DFT results

monoclinic hafnium(IV) oxide, defect pair of an Al atom occupying a Hf lattice site and a Ta atom occupying a Hf lattice site by PBE0 -> ε(0/+) − Ev 1.00 eV, acceptor ionization energy (-/0) 5.24 eV, ε(2-/-) − Ev 5.77 eV
chalcopyrite zinc silicon diphosphide (space group I-42d), Al atom occupying a Zn lattice site by HSE06 hybrid DFT -> ε(0/+) − Ev 1.95 eV, donor ionization energy (0/+) 0.04 eV [experiment: ZnSiP2 (I-42d): defect level below the conduction band = 0.041 eV (for Al, donor, conductivity and Hall effect)]